Computed values

[HSE06+SOC] NaLi3(NH2)4 (I-4), electrons: Seebeck coefficient at 600 K (doping 1e+18 per cm³) = -509 μV/K, Seebeck coefficient at 600 K (doping 1e+19 per cm³) = -313 μV/K, Seebeck coefficient at 600 K (doping 1e+20 per cm³) = -136 μV/K
[HSE06+SOC] rock-salt InN (Fm-3m), holes: Seebeck coefficient at 600 K (doping 1e+18 per cm³) = 826 μV/K, Seebeck coefficient at 600 K (doping 1e+19 per cm³) = 629 μV/K, Seebeck coefficient at 600 K (doping 1e+20 per cm³) = 430 μV/K, Seebeck coefficient at 600 K (doping 1e+21 per cm³) = 232 μV/K
[HSE06+SOC] NaSCN (Pnma), holes: Seebeck coefficient at 600 K (doping 1e+18 per cm³) = 719 μV/K, Seebeck coefficient at 600 K (doping 1e+19 per cm³) = 520 μV/K, Seebeck coefficient at 600 K (doping 1e+20 per cm³) = 322 μV/K, Seebeck coefficient at 600 K (doping 1e+21 per cm³) = 132 μV/K
[r²SCAN+SOC] Na3MgHP2O8 (P-1, triclinic), p-type carriers: Seebeck coefficient at 600 K (doping 1e+18 per cm³) = 778 μV/K, Seebeck coefficient at 600 K (doping 1e+19 per cm³) = 580 μV/K, Seebeck coefficient at 600 K (doping 1e+20 per cm³) = 382 μV/K, Seebeck coefficient at 600 K (doping 1e+21 per cm³) = 188 μV/K
[r²SCAN+SOC] CaIn2F8 (C2/m), electrons: Seebeck coefficient at 600 K (doping 1e+18 per cm³) = -514 μV/K, Seebeck coefficient at 600 K (doping 1e+19 per cm³) = -318 μV/K, Seebeck coefficient at 600 K (doping 1e+20 per cm³) = -140 μV/K
[HSE06+SOC] Ag3CrO4Cl (P4/nmm, tetragonal), p-type carriers: Seebeck coefficient at 600 K (doping 1e+18 per cm³) = 734 μV/K, Seebeck coefficient at 600 K (doping 1e+19 per cm³) = 535 μV/K, Seebeck coefficient at 600 K (doping 1e+20 per cm³) = 337 μV/K, Seebeck coefficient at 600 K (doping 1e+21 per cm³) = 139 μV/K
[HSE06+SOC] BaGa2O3S (Imm2, orthorhombic), electron transport: Seebeck coefficient at 600 K (doping 1e+18 per cm³) = -450 μV/K, Seebeck coefficient at 600 K (doping 1e+19 per cm³) = -256 μV/K, Seebeck coefficient at 600 K (doping 1e+20 per cm³) = -96 μV/K
[r²SCAN+SOC] Ag2ZnSnTeS3 (Cm, monoclinic), electron transport (remark: The undoped crystal's own electrons and holes change the coefficient by 10 μV/K or more up to 10¹⁸ per cm³ at 600 K and up to 10¹⁹ at 900 K, and the second set's often at heavier doping and lower temperature too. Those values hang on the gap, and on giving electrons and holes the same relaxation time. r2SCAN usually makes a gap too narrow. HSE06 gives these bands a gap of 0.89 eV): Seebeck coefficient at 600 K (doping 1e+18 per cm³) = -215 μV/K, Seebeck coefficient at 600 K (doping 1e+19 per cm³) = -158 μV/K, Seebeck coefficient at 600 K (doping 1e+20 per cm³) = -74 μV/K
[HSE06 hybrid DFT] Tm2O2S (P-3m1, trigonal), electron transport: Seebeck coefficient at 600 K (doping 1e+18 per cm³) = -612 μV/K, Seebeck coefficient at 600 K (doping 1e+19 per cm³) = -414 μV/K, Seebeck coefficient at 600 K (doping 1e+20 per cm³) = -223 μV/K, Seebeck coefficient at 600 K (doping 1e+21 per cm³) = -78 μV/K
[HSE06+SOC] MgCdZn2Se4 (I-42m, tetragonal), electron transport: Seebeck coefficient at 600 K (doping 1e+18 per cm³) = -346 μV/K, Seebeck coefficient at 600 K (doping 1e+19 per cm³) = -163 μV/K, Seebeck coefficient at 600 K (doping 1e+20 per cm³) = -49 μV/K
[r²SCAN+SOC] BaSr3Si2 (Pmc2_1, orthorhombic), p-type carriers (remark: The undoped crystal's own electrons and holes change the coefficient by 10 μV/K or more up to 10¹⁹ per cm³ at 600 K and up to 10²⁰ at 900 K, and the second set's often at heavier doping and lower temperature too. Those values, of which some even have their sign reversed, hang on the gap, and on giving electrons and holes the same relaxation time. r2SCAN usually makes a gap too narrow. HSE06 gives these bands a gap of 0.56 eV): Seebeck coefficient at 600 K (doping 1e+18 per cm³) = 116 μV/K, Seebeck coefficient at 600 K (doping 1e+19 per cm³) = 318 μV/K, Seebeck coefficient at 600 K (doping 1e+20 per cm³) = 158 μV/K, Seebeck coefficient at 600 K (doping 1e+21 per cm³) = 73 μV/K
[HSE06+SOC] Sr3Ta2O8 (R-3m, rhombohedral), p-type carriers: Seebeck coefficient at 600 K (doping 1e+18 per cm³) = 822 μV/K, Seebeck coefficient at 600 K (doping 1e+19 per cm³) = 623 μV/K, Seebeck coefficient at 600 K (doping 1e+20 per cm³) = 425 μV/K, Seebeck coefficient at 600 K (doping 1e+21 per cm³) = 226 μV/K
[HSE06+SOC] SrZrWO6 (P-31c), holes: Seebeck coefficient at 600 K (doping 1e+18 per cm³) = 785 μV/K, Seebeck coefficient at 600 K (doping 1e+19 per cm³) = 587 μV/K, Seebeck coefficient at 600 K (doping 1e+20 per cm³) = 389 μV/K, Seebeck coefficient at 600 K (doping 1e+21 per cm³) = 193 μV/K
[r²SCAN+SOC] TaO(AsO4) (P4/n, tetragonal), p-type carriers: Seebeck coefficient at 600 K (doping 1e+18 per cm³) = 850 μV/K, Seebeck coefficient at 600 K (doping 1e+19 per cm³) = 652 μV/K, Seebeck coefficient at 600 K (doping 1e+20 per cm³) = 454 μV/K, Seebeck coefficient at 600 K (doping 1e+21 per cm³) = 256 μV/K
[HSE06 hybrid DFT] Bi2Mo3O12 (P21/c), electrons: Seebeck coefficient at 600 K (doping 1e+18 per cm³) = -715 μV/K, Seebeck coefficient at 600 K (doping 1e+19 per cm³) = -517 μV/K, Seebeck coefficient at 600 K (doping 1e+20 per cm³) = -320 μV/K, Seebeck coefficient at 600 K (doping 1e+21 per cm³) = -131 μV/K
[HSE06+SOC] La6Al2SiS14 (P3, trigonal), p-type carriers: Seebeck coefficient at 600 K (doping 1e+18 per cm³) = 609 μV/K, Seebeck coefficient at 600 K (doping 1e+19 per cm³) = 412 μV/K, Seebeck coefficient at 600 K (doping 1e+20 per cm³) = 225 μV/K, Seebeck coefficient at 600 K (doping 1e+21 per cm³) = 74 μV/K